First-principles data

Ag2Ca8Pt in No. 12; r2SCAN meta-GGA; EFG tensor eigenvalue Vzz for Ag: -1.11 ×10²¹ V/m²
Ac6BiO12 in No. 148; r2SCAN meta-GGA; EFG tensor eigenvalue Vzz for Bi: 14.9 ×10²¹ V/m²; EFG asymmetry parameter η at the Bi site: 0.00; abs(CQ) for Bi: 152 MHz; highest Bi NQR frequency: 25.4 MHz; EFG tensor eigenvalue Vzz for Ac: 23.3 ×10²¹ V/m²; EFG asymmetry parameter η at the Ac site: 0.88
BaSr2Cu3O6 in P4/mmm; r²SCAN+U; EFG tensor eigenvalue Vzz for Ba: -26.8 ×10²¹ V/m²; EFG asymmetry parameter η at the Ba site: 0.00; abs(CQ) for Ba: 153 MHz; highest Ba NQR frequency: 76.4 MHz; EFG tensor eigenvalue Vzz for Sr: 3.60 ×10²¹ V/m²; EFG asymmetry parameter η at the Sr site: 0.02
Bi3Ge2Pt4 in No. 12; r2SCAN meta-GGA; EFG tensor eigenvalue Vzz for Ge: 14.5 ×10²¹ V/m²; EFG asymmetry parameter η at the Ge site: 0.26; abs(CQ) for Ge: 68.6 MHz; highest Ge NQR frequency: 11.4 MHz